Simulation summary

Formula	Space group	Theory	Result
AuGe	Fddd	r²SCAN	nearest-neighbour Au–Ge distance 2.63 Å
monoclinic CsInF$_{4}$·2H$_{2}$O	C2/c	r²SCAN	nearest-neighbour O–H distance 1.00 Å; nearest-neighbour H–F distance 1.53 Å; nearest-neighbour In–F distance 2.07 Å; nearest-neighbour Cs–F distance 3.02 Å
orthorhombic ZrPSe	Immm	r²SCAN	smallest phosphorus–phosphorus separation d$_{min}$ 2.30 Å; nearest-neighbour Zr–Se distance 2.75 Å
rhombohedral Sr$_{2}$Au$_{6}$Zn$_{3}$	R$\bar{3}$c	r²SCAN	nearest-neighbour Au–Zn distance 2.62 Å; nearest-neighbour Sr–Au distance 3.25 Å
P-phase copper(I) tetrathiomolybdate	-	r2SCAN+rVV10	nearest-neighbour Mo–S distance 2.23 Å; nearest-neighbour Cu–S distance 2.29 Å
Ag3Sn2Ge3P6	I-43m	r²SCAN	nearest-neighbour Ge–P distance 2.34 Å; nearest-neighbour Ag–P distance 2.60 Å; nearest-neighbour Sn–P distance 2.62 Å
tetragonal Cu$_{3}$AlSe$_{4}$	I$\bar{4}$2m	r²SCAN	nearest-neighbour Cu–Se distance 2.38 Å; nearest-neighbour Al–Se distance 2.40 Å
orthorhombic RuCuGa$_{2}$	Cmme	r²SCAN	smallest copper–copper separation d$_{min}$ 2.51 Å; smallest gallium–gallium separation d$_{min}$ 2.51 Å; nearest-neighbour Ru–Ga distance 2.54 Å
RbV2O4(IO3)3	Ima2	r²SCAN	nearest-neighbour V–O distance 1.61 Å; nearest-neighbour I–O distance 1.79 Å; nearest-neighbour Rb–O distance 2.87 Å
monoclinic MgF$_{2}$·2H$_{2}$O	C2/m	r2SCAN+rVV10	nearest-neighbour O–H distance 0.98 Å; nearest-neighbour H–F distance 1.73 Å; nearest-neighbour Mg–F distance 1.98 Å
orthorhombic LiYb$_{2}$F$_{7}$	Cmm2	r²SCAN	nearest-neighbour Li–F distance 1.98 Å; nearest-neighbour Yb–F distance 2.11 Å
monoclinic Ca$_{4}$AuIn	P2$_{1}$/m	r²SCAN	nearest-neighbour Ca–Au distance 2.94 Å; nearest-neighbour Ca–In distance 3.14 Å
triclinic C$_{7}$H$_{5}$CuN$_{5}$O$_{3}$	P$\bar{1}$	r2SCAN+rVV10	nearest-neighbour O–H distance 0.98 Å; nearest-neighbour C–H distance 1.08 Å; nearest-neighbour C–N distance 1.17 Å; nearest-neighbour C–O distance 1.23 Å; nearest-neighbour Cu–N distance 1.94 Å
rhombohedral Sr$_{2}$RhAl$_{2}$	R$\bar{3}$m	r²SCAN	nearest-neighbour Rh–Al distance 2.53 Å; nearest-neighbour Sr–Al distance 3.28 Å
tetragonal V$_{3}$CrCo$_{12}$	P4/mmm	r²SCAN	nearest-neighbour V–Co distance 2.47 Å; smallest cobalt–cobalt separation d$_{min}$ 2.48 Å; nearest-neighbour Cr–Co distance 2.48 Å
orthorhombic CaAg$_{2}$SiTe$_{4}$	I222	r2SCAN+rVV10	nearest-neighbour Si–Te distance 2.52 Å; nearest-neighbour Ag–Te distance 2.74 Å; nearest-neighbour Ca–Te distance 3.26 Å
monoclinic Na$_{2}$CrZrSe$_{4}$	P2/m	r²SCAN	nearest-neighbour Cr–Se distance 2.61 Å; nearest-neighbour Zr–Se distance 2.67 Å; nearest-neighbour Na–Se distance 2.94 Å
tetragonal MnPa$_{2}$MoO$_{8}$	I$\bar{4}$m2	r2SCAN+U	nearest-neighbour Mo–O distance 2.19 Å; nearest-neighbour Pa–O distance 2.27 Å; nearest-neighbour Mn–O distance 2.30 Å
Ca2ScMn6Si6	I4/mmm	r²SCAN	smallest silicon–silicon separation d$_{min}$ 2.31 Å; nearest-neighbour Mn–Si distance 2.43 Å; nearest-neighbour Sc–Si distance 3.07 Å; nearest-neighbour Ca–Si distance 3.09 Å
tetragonal Sc$_{4}$NiAl$_{3}$	P4/mmm	r²SCAN	nearest-neighbour Sc–Ni distance 2.76 Å; nearest-neighbour Sc–Al distance 2.91 Å
C14H12CdN6O6	P21/c	r2SCAN+rVV10	nearest-neighbour O–H distance 0.98 Å; nearest-neighbour N–H distance 1.03 Å; nearest-neighbour C–H distance 1.08 Å; nearest-neighbour C–O distance 1.24 Å; nearest-neighbour C–N distance 1.31 Å; smallest carbon–carbon separation d$_{min}$ 1.38 Å
triclinic C$_{16}$H$_{24}$Mn$_{2}$N$_{2}$O$_{10}$	P$\bar{1}$	r2SCAN+rVV10	nearest-neighbour H–C distance 1.09 Å; nearest-neighbour C–O distance 1.26 Å; nearest-neighbour N–C distance 1.33 Å; nearest-neighbour Mn–O distance 2.06 Å
triclinic Ni$_{9}$S$_{10}$	P$\bar{1}$	r²SCAN	nearest-neighbour Ni–S distance 2.31 Å
tetragonal HfZrCuZn	P4mm	r²SCAN	nearest-neighbour Hf–Cu distance 2.74 Å; nearest-neighbour Hf–Zn distance 2.84 Å; nearest-neighbour Zr–Zn distance 2.89 Å